Computed values

According to r²SCAN, CuAl3O6 (space group P-1) has a volume of the conventional unit cell (Z = 2) of 175.0 Å³. At the r²SCAN level, ZrTa₂O₆(O₂) (space group F222) shows a volume of the conventional unit cell of 564.1 Å³ and a number of atoms in the cell of 44. At the vdW-DF2 level, NiPtAl2 (space group P4/mmm) shows a volume of the conventional unit cell (Z = 1) of 57.42 Å³. According to r2SCAN+rVV10, YAlTe₃ (space group Ama2) has a volume of the conventional unit cell of 722.6 Å³ and a number of atoms in the cell of 20. According to PET-OMat-S+D3(BJ) (machine-learned potential), NaLi₃ZrSe₄ (space group P4̄3m) has a volume of the conventional unit cell of 235.9 Å³ and a number of atoms in the cell of 9. According to HSE, Ni₂RhAl₃ (space group P3m1) has a volume of the conventional unit cell (Z = 1) of 78.66 Å³. At the PET-MAD-S 1.6 (machine-learned potential) level, Ti3ZrRu4 (space group Pmmm) shows a volume of the conventional unit cell (8 atoms) of 122.3 Å³. At the PET-OMat-S+D3(BJ) (machine-learned potential) level, WSTe (space group P-6m2) shows a volume of the conventional unit cell of 124.1 Å³ and a number of formula units Z of 2. According to DFT-LDA, Zn5S3Te2 (space group I-4m2) has a volume of the conventional unit cell (20 atoms) of 438.1 Å³. According to GGA-PBE, BaLa₂MnS₅ (space group I4/mcm) has a volume of the conventional unit cell of 881.6 Å³ and a number of atoms in the cell of 36. According to r²SCAN, ZrMn₂Pt₃Sb₃ (space group C222) has a volume of the conventional unit cell of 750.6 Å³ and a number of formula units Z of 4. At the r²SCAN level, La2CoPt3Si4 (space group P-4m2) shows a volume of the conventional unit cell of 178.7 Å³ and a number of atoms in the cell of 10. At the MS2 level, WMo (space group Fd3̄m) shows a volume of the conventional unit cell of 248.6 Å³ and a number of formula units Z of 8. At the mBEEF level, ZrNb3Fe4P4 (space group Pm) shows a volume of the conventional unit cell of 151.7 Å³ and a number of atoms in the cell of 12. At the GGA-PBEsol level, Cd₃Zn₂SeTe₄ (space group R3m) shows a volume of the conventional unit cell (hexagonal axes) of 911.7 Å³ and a number of formula units Z of 3. According to PET-OMAD-S (machine-learned potential), zinc blende CdTe has a volume of the conventional unit cell of 274.1 Å³, a number of atoms in the cell of 8 and a volume per atom of 34.26 Å³. At the PET-OMAD-S (machine-learned potential) level, defect chalcopyrite ZnGa₂Se₄ shows a volume of the conventional unit cell of 329.1 Å³ and a number of formula units Z of 2. At the r²SCAN level, InGaSb2 (space group I-42d) shows a volume of the conventional unit cell of 509.7 Å³ and a number of atoms in the cell of 16. According to GGA-PBE, Ba₂SrCaZr₄O₁₂ (space group I4/mmm) has a volume of the conventional unit cell of 589.5 Å³ and a number of formula units Z of 2. At the r²SCAN level, La4Pt3Ga (space group Pmm2) shows a volume of the conventional unit cell (8 atoms) of 207.8 Å³. According to GGA-PBE, alpha-quartz SiO2 (space group P3121) has a volume of the conventional unit cell of 120.3 Å³ and a number of atoms in the cell of 9. At the optPBE-vdW level, PbZrO₃ (space group Imma) shows a volume of the conventional unit cell of 290.5 Å³ and a number of formula units Z of 4. At the GGA-PBEsol level, IrRh3 (space group Cmmm) shows a volume of the conventional unit cell of 109.0 Å³ and a number of formula units Z of 2. According to r²SCAN, Li₅Ba₆Cu₅CdGe₄Si₂S₂₄ (space group P1) has a volume of the conventional unit cell (47 atoms) of 1071 Å³.